{"compound": "Fe2Co(11-20)", "space_group": "P-6m2", "system": "6.1 Å film", "method": "r2SCAN", "remark": "doubtful", "average DOS within approximately ±0.2 eV of the Fermi level [states/eV per atom]": 0.625, "spin polarization ratio near the Fermi energy [%]": -39.64, "largest local spin magnetic moment μ_spin [μ_B]": 3.233}